Calculated properties

orthorhombic TaMo3CN (No. 44) by DFT-PBEsol → conventional cell volume (12 atoms) 146.7 Å³
tetragonal Ni12AlAs3 (No. 123) by DFT-PBEsol → volume of the conventional unit cell 176.4 Å³, number of atoms in the cell 16
tetragonal Ti2PdAu3 (No. 99) by OFR2 → cell volume V 96.57 Å³, number of atoms in the cell 6
hexagonal Zr5Zn (No. 189) by DFT-PBEsol → cell volume (6 atoms) 125.7 Å³
tetragonal Y4CuZn (No. 123) by OFR2 → cell volume (Z = 1) 150.6 Å³, volume per atom 25.11 Å³
trigonal LiTlPtF6 (No. 163) by DFT-r2SCAN → cell volume V 292.9 Å³, number of formula units Z 2, volume per atom 16.27 Å³
tetragonal Ca2Cu3AuGa4 (No. 115) by DFT-r2SCAN → unit cell volume 180.6 Å³, number of formula units Z 1
CsSrBi (P4/nmm) by DFT (LDA) → unit-cell volume (6 atoms) 275.4 Å³, volume per atom 45.90 Å³
monoclinic Fr4HgAsP (No. 11) by DFT-HSE06 → volume of the conventional unit cell 690.2 Å³, number of atoms in the cell 14
2H-stannic sulfide (No. 164) by rVV10 → unit cell volume 70.77 Å³, number of atoms in the cell 3
Ba4OSe3 (R-3m) by DFT-PBEsol → volume of the conventional unit cell (hexagonal axes, 24 atoms) 740.1 Å³
orthorhombic GeSiO4 (No. 44) by rigid-ion Morse (force field) → cell volume V 469.6 Å³, number of formula units Z 4, volume per atom 19.57 Å³